Simulation summary

BaMgF4(010) (Cmc21) on top of CaPtO3(110) (Cmcm) by r2SCAN+rVV10 with HSE06 band edges -> VBO (BaMgF4 relative to CaPtO3) -4.23 eV, CBO (BaMgF4 relative to CaPtO3) 2.13 eV
Cu2ZnSnSe4 (I-42m) by HSE06 + spin-orbit coupling -> largest eigenvalue of the hole effective mass tensor 0.74 m_e, density-of-states mass md* for holes 0.67 m_e, Nv at room temperature 1.4e+19 cm^-3
Al3Ba3Ge2Si (P-62m, hexagonal), spin-orbit: if heavy by anisotropic Eliashberg theory in r2SCAN -> r2SCAN superconducting critical temperature from the anisotropic Eliashberg equations with any spin–orbit coupling (SOC) correction applied 8.8 K
Sc3Ti2Si3 (scandium titanium silicide) (P63/mcm, hexagonal) by DFT-r2SCAN -> V/N 17.7 Å³ per atom
bixbyite In2O3 (Ia-3), Zn on In's site next to Zn on In's site by PBE0 -> (0/-2) transition level above the valence band 2.09 eV
Y2PtAl8 intermetallic (P4/mmm, tetragonal) by DFT-r2SCAN -> D(EF) 0.27 per eV per atom
TlFeSe2 (thallium iron selenide) (C2/m, monoclinic), (100) face, film 10.3 angstroms in thickness by DFT-HSE06 (remark: not the ground state; doubtful) -> work function φ 4.06 eV
dolomite C2CaMgO6 by B3LYP -> static dielectric constant κ 7.4; vs lab value: static permittivity 6.8 (dolomite, at GHz frequency)
DyPdSb (dysprosium palladium antimonide) (P63mc, hexagonal), CB electrons by r2SCAN + spin-orbit coupling (remark: The undoped crystal's own electrons and holes change the coefficient by 10 μV/K or more up to 10²¹ per cm³ at 300 K, up to 10²¹ at 600 K and up to 10²¹ at 900 K, and the second set's often at heavier doping and lower temperature too. Those values hang on the overlap, and on giving electrons and holes the same relaxation time. In the DFT code and without spin-orbit coupling, HSE06 gives these bands no gap) -> thermoelectric power (TEP) at room temperature with doping of 1e+18 per cubic centimetre -15 μV/K, thermoelectric power (TEP) at room temperature with doping of 1e+19 per cubic centimetre -16 μV/K, thermoelectric power (TEP) at room temperature with doping of 1e+20 per cubic centimetre -26 μV/K, thermoelectric power (TEP) at room temperature with doping of 1e+21 per cubic centimetre -42 μV/K
AgO5PSn (C2/c, monoclinic), carbon at the oxygen position (C_O), Wyckoff position 8f (0.18, 0.42, 0.9) by r2SCAN with HSE06 band edges -> photoluminescence linewidth at room temperature for recombination of a valence-band hole with the defect in charge state -1 0.52 eV
LaFe2Al9 intermetallic (P6/mmm, hexagonal) by DFT-r2SCAN -> volume scaling exponent of the magnetic moment 4.80, hydrostatic bulk modulus 92.5 GPa
EuAg2 intermetallic (Imma, orthorhombic) by DFT-r2SCAN -> Re(ε) at 633 nm -9.8, imaginary relative permittivity (2nk) at 633 nm 15
Li4Mn3O16P4Sb (P1, triclinic) by r2SCAN+U -> energy above the ground-state hull 74 meV/atom, mass density 3.58 g/cm3, formation energy per atom including spin-orbit coupling -2.382 eV per atom
Mg14FeSn intermetallic (Amm2, orthorhombic), tin-119 Mössbauer spectra by DFT-r2SCAN -> chemical isomer shift of tin relative to SnO2 or CaSnO3 2.18 mm/s, tin quadrupole splitting Δ 0.14 mm/s, electric field gradient Vzz at Sn -1.71 ×10²¹ V/m², Sn quadrupolar asymmetry parameter ηQ 0.12
VIrGa intermetallic (P-62m, hexagonal) by DFT-r2SCAN -> average net Bader charge per V atom 1.15 e, average net Bader charge per Ir atom -1.42 e, average net Bader charge per Ga atom 0.27 e
FInO3Se (P21/m, monoclinic) by DFT-PBEsol -> average electronic part of the relative permittivity 3.424, isotropically averaged refractive index n(λ → ∞) 1.850